Calculated properties

According to r2SCAN+rVV10, C₁₆H₁₄CoN₄O₂S₂ [P-1] has an antiferromagnetic-to-paramagnetic transition temperature of 2.3 K, a magnetic transition temperature (MFA) of 8.8 K, an asymptotic Curie temperature of -7.0 K, a bandwidth of the spin-wave dispersion of 1.7 meV and a highest magnon speed of 1.2 km s⁻¹.
At the r2SCAN level, calcium aluminum molybdenum oxide (Ca₂AlMoO₅) [Cc] shows an antiferromagnetic-to-paramagnetic transition temperature of 340 K, a magnetic transition temperature (MFA) of 696 K, an asymptotic Curie temperature of -674 K, a bandwidth of the spin-wave dispersion of 140 meV, a highest magnon speed of 61 km s⁻¹ and a lowest magnon propagation speed of 6.8 km s⁻¹.
At the r2SCAN level, magnesium nickel chromium oxide (Mg₁₄NiCrO₁₆) [Pmmm] shows an antiferromagnetic-to-paramagnetic transition temperature of 141 K, a magnetic transition temperature (MFA) of 389 K, an asymptotic Curie temperature of -163 K, a bandwidth of the spin-wave dispersion of 156 meV and a highest magnon speed of 10 km s⁻¹.
At the r2SCAN level, intermetallic La₅Y₂In₄ [P2/m] shows an antiferromagnetic-to-paramagnetic transition temperature of 96 K, a magnetic transition temperature (MFA) of 266 K, an asymptotic Curie temperature of 224 K and a bandwidth of the spin-wave dispersion of 670 meV.
At the r2SCAN+U+rVV10 level, sodium calcium manganese chloride (NaCaMnCl₅) [C2/c] shows an antiferromagnetic-to-paramagnetic transition temperature of 0.86 K, a magnetic transition temperature (MFA) of 1.4 K, an asymptotic Curie temperature of -1.7 K and a bandwidth of the spin-wave dispersion of 0.15 meV.
According to r2SCAN+U, sodium vanadium fluoride (NaVF₄) [P2₁/c] has an antiferromagnetic-to-paramagnetic transition temperature of 11 K, a magnetic transition temperature (MFA) of 25 K, an asymptotic Curie temperature of -8.1 K, a bandwidth of the spin-wave dispersion of 8.1 meV and a highest magnon speed of 2.4 km s⁻¹.
According to r2SCAN, Ba₂MnTeSe₂ [Pnma] has an antiferromagnetic-to-paramagnetic transition temperature of 21 K, a magnetic transition temperature (MFA) of 136 K, an asymptotic Curie temperature of -173 K and a bandwidth of the spin-wave dispersion of 15 meV.
At the r2SCAN level, Zr2Co3Ga [P63/mmc] shows an antiferromagnetic-to-paramagnetic transition temperature of 438 K, a magnetic transition temperature (MFA) of 964 K, an asymptotic Curie temperature of 866 K, a bandwidth of the spin-wave dispersion of 719 meV, a highest magnon speed of 22 km s⁻¹ and a lowest magnon propagation speed of 15 km s⁻¹.
At the r2SCAN level, Na2Cr2SnSe6 [C2/m] shows an antiferromagnetic-to-paramagnetic transition temperature of 51 K, a magnetic transition temperature (MFA) of 130 K, an asymptotic Curie temperature of 74 K, a bandwidth of the spin-wave dispersion of 48 meV, a highest magnon speed of 6.2 km s⁻¹ and a lowest magnon propagation speed of 0.98 km s⁻¹.
According to r2SCAN, Gd(SO₄)Cl [P2₁/c] has an antiferromagnetic-to-paramagnetic transition temperature of 0.90 K, a magnetic transition temperature (MFA) of 1.4 K, an asymptotic Curie temperature of -0.70 K, a bandwidth of the spin-wave dispersion of 0.14 meV, a highest magnon speed of 0.039 km s⁻¹ and a lowest magnon propagation speed of 0.02 km s⁻¹.
According to r2SCAN, Sr2YCu2CrO8 [P4/mmm] has an antiferromagnetic-to-paramagnetic transition temperature of 269 K, a magnetic transition temperature (MFA) of 425 K, an asymptotic Curie temperature of -253 K, a bandwidth of the spin-wave dispersion of 479 meV, a highest magnon speed of 86 km s⁻¹ and a lowest magnon propagation speed of 28 km s⁻¹.
According to r2SCAN+U, EuLu2O4 [Pnma] has an antiferromagnetic-to-paramagnetic transition temperature of 8.2 K, a magnetic transition temperature (MFA) of 29 K, an asymptotic Curie temperature of 27 K, a bandwidth of the spin-wave dispersion of 4.2 meV, a highest magnon speed of 0.16 km s⁻¹ and a lowest magnon propagation speed of 0.04 km s⁻¹.
At the r2SCAN+U+rVV10 level, Tl₂CuCl₂F₂ [Cmce] shows an antiferromagnetic-to-paramagnetic transition temperature of 14 K, a magnetic transition temperature (MFA) of 20 K, an asymptotic Curie temperature of 11 K, a bandwidth of the spin-wave dispersion of 19 meV, a highest magnon speed of 2.5 km s⁻¹ and a lowest magnon propagation speed of 2.0 km s⁻¹.
According to r2SCAN+U, BaFe(BO₃)₂ [P-1] has an antiferromagnetic-to-paramagnetic transition temperature of 78 K, a magnetic transition temperature (MFA) of 131 K, an asymptotic Curie temperature of -35 K, a bandwidth of the spin-wave dispersion of 23 meV, a highest magnon speed of 7.5 km s⁻¹ and a lowest magnon propagation speed of 1.4 km s⁻¹.
According to r2SCAN, zirconium titanium antimonide (ZrTi₂Sb) [Cmcm] (remark: The state that began with all its spins parallel has moments of quite other sizes, and lies 28 meV per spin above this order in r2SCAN, which is far less than in the model. So its spins don't follow the model, and none of these values can be relied on) has an antiferromagnetic-to-paramagnetic transition temperature of 179 K, a magnetic transition temperature (MFA) of 447 K and an asymptotic Curie temperature of -259 K.
According to r2SCAN+U, potassium cobalt fluoride (KCoF₄) [Cmcm] has an antiferromagnetic-to-paramagnetic transition temperature of 179 K, a magnetic transition temperature (MFA) of 444 K, an asymptotic Curie temperature of -458 K, a bandwidth of the spin-wave dispersion of 57 meV and a highest magnon speed of 26 km s⁻¹.
According to r2SCAN, BaMnO2 [Pnma] has an antiferromagnetic-to-paramagnetic transition temperature of 393 K, a magnetic transition temperature (MFA) of 1040 K, an asymptotic Curie temperature of -980 K, a bandwidth of the spin-wave dispersion of 129 meV, a highest magnon speed of 39 km s⁻¹ and a lowest magnon propagation speed of 21 km s⁻¹.
According to r2SCAN+U, α-FeSO4 [Cmcm] has an antiferromagnetic-to-paramagnetic transition temperature of 19 K, a magnetic transition temperature (MFA) of 24 K, an asymptotic Curie temperature of -21 K, a bandwidth of the spin-wave dispersion of 4.7 meV, a highest magnon speed of 1.8 km s⁻¹ and a lowest magnon propagation speed of 0.61 km s⁻¹. In experiments on it, the Néel temperature is 21 K (CrVO4 type) and the Curie-Weiss temperature is -30.5 K (orthorhombic).
At the r2SCAN level, Ni(IO3)2 [P21] shows an antiferromagnetic-to-paramagnetic transition temperature of 3.2 K, a magnetic transition temperature (MFA) of 5.5 K, an asymptotic Curie temperature of -1.9 K, a bandwidth of the spin-wave dispersion of 3.2 meV, a highest magnon speed of 1.0 km s⁻¹ and a lowest magnon propagation speed of 0.14 km s⁻¹.
According to r2SCAN+U, potassium cobalt formate [P6₃22] has an antiferromagnetic-to-paramagnetic transition temperature of 14 K, a magnetic transition temperature (MFA) of 20 K, an asymptotic Curie temperature of -20 K, a bandwidth of the spin-wave dispersion of 3.4 meV, a highest magnon speed of 2.2 km s⁻¹ and a lowest magnon propagation speed of 1.5 km s⁻¹.
At the r2SCAN level, low-temperature tetragonal La₂NiO₄ shows an antiferromagnetic-to-paramagnetic transition temperature of 240 K, a magnetic transition temperature (MFA) of 530 K, an asymptotic Curie temperature of -488 K and a bandwidth of the spin-wave dispersion of 155 meV. In experiments on La2NiO4 (orthorhombic Bmab, Cmce), the Néel temperature is 327 K (oxygen excess near zero, sample dependent). In experiments on La2NiO4 (phase not stated), the Curie-Weiss temperature is -500 K (approximate, high-temperature Curie-Weiss fit, magnetic susceptibility).
At the r2SCAN level, dicobalt nitride [Cmmm] (remark: With all its spins parallel, the crystal lies 55 meV per spin above this order in r2SCAN, which is far less than in the model. So its spins don't follow the model, and none of these values can be relied on) shows an antiferromagnetic-to-paramagnetic transition temperature of 639 K, a magnetic transition temperature (MFA) of 789 K, an asymptotic Curie temperature of -404 K, a bandwidth of the spin-wave dispersion of 346 meV and a highest magnon speed of 93 km s⁻¹.
According to r2SCAN+rVV10, thallium chromium tin sulfide (TlCrSnS₄) [Pm] has an antiferromagnetic-to-paramagnetic transition temperature of 75 K, a magnetic transition temperature (MFA) of 179 K, an asymptotic Curie temperature of 26 K, a bandwidth of the spin-wave dispersion of 52 meV and a highest magnon speed of 12 km s⁻¹.
According to r2SCAN, strontium cobalt rhodium oxide (Sr₂CoRhO₅) [Cmc2₁] has an antiferromagnetic-to-paramagnetic transition temperature of 90 K, a magnetic transition temperature (MFA) of 371 K, an asymptotic Curie temperature of -315 K, a bandwidth of the spin-wave dispersion of 53 meV and a highest magnon speed of 25 km s⁻¹.
At the r2SCAN+U level, NiV2Te2O10 [P-1] shows an antiferromagnetic-to-paramagnetic transition temperature of 9.7 K, a magnetic transition temperature (MFA) of 14 K, an asymptotic Curie temperature of -5.9 K, a bandwidth of the spin-wave dispersion of 4.8 meV, a highest magnon speed of 2.3 km s⁻¹ and a lowest magnon propagation speed of 0.95 km s⁻¹.
According to r2SCAN, vanadium molybdenum telluride (V₂MoTe₆) [C2/m] has an antiferromagnetic-to-paramagnetic transition temperature of 102 K, a magnetic transition temperature (MFA) of 206 K and an asymptotic Curie temperature of -168 K.
According to r2SCAN, sodium gadolinium copper sulfide (NaGd₂CuS₄) [Cmcm] has an antiferromagnetic-to-paramagnetic transition temperature of 6.7 K, a magnetic transition temperature (MFA) of 11 K, an asymptotic Curie temperature of -15 K, a bandwidth of the spin-wave dispersion of 0.95 meV, a highest magnon speed of 0.45 km s⁻¹ and a lowest magnon propagation speed of 0.12 km s⁻¹.
According to r2SCAN+U, magnesium chromium tungsten oxide (Mg₂CrWO₆) [P1] has an antiferromagnetic-to-paramagnetic transition temperature of 102 K, a magnetic transition temperature (MFA) of 182 K, an asymptotic Curie temperature of 14 K, a bandwidth of the spin-wave dispersion of 103 meV, a highest magnon speed of 12 km s⁻¹ and a lowest magnon propagation speed of 3.0 km s⁻¹.
According to r2SCAN, calcium chromium oxide (Ca₃Cr₂O₇) [I4/mmm] has an antiferromagnetic-to-paramagnetic transition temperature of 203 K, a magnetic transition temperature (MFA) of 360 K, an asymptotic Curie temperature of -293 K, a bandwidth of the spin-wave dispersion of 111 meV and a highest magnon speed of 36 km s⁻¹.
According to r2SCAN+U, Ba₄Fe₂WMoO₁₂ [C2] has an antiferromagnetic-to-paramagnetic transition temperature of 44 K, a magnetic transition temperature (MFA) of 54 K, an asymptotic Curie temperature of -30 K, a bandwidth of the spin-wave dispersion of 10 meV, a highest magnon speed of 4.1 km s⁻¹ and a lowest magnon propagation speed of 3.1 km s⁻¹.
According to r2SCAN+U+rVV10, Rb3Mn2Br7 [I4/mmm] has an antiferromagnetic-to-paramagnetic transition temperature of 50 K, a magnetic transition temperature (MFA) of 102 K, an asymptotic Curie temperature of -139 K, a bandwidth of the spin-wave dispersion of 10 meV and a highest magnon speed of 5.6 km s⁻¹.
At the r2SCAN level, calcium manganese cobalt arsenide (CaMnCoAs₂) [Cm] shows an antiferromagnetic-to-paramagnetic transition temperature of 498 K, a magnetic transition temperature (MFA) of 782 K, an asymptotic Curie temperature of -307 K, a bandwidth of the spin-wave dispersion of 179 meV and a highest magnon speed of 43 km s⁻¹.